Computed values

IrNiAg2Al6 (Amm2) by HSE06 -> calculated energy band gap 0.0 eV
AgGaSe2 (No. 31) by r2SCAN+rVV10 -> Fermi-level density of states 0.024 per eV per atom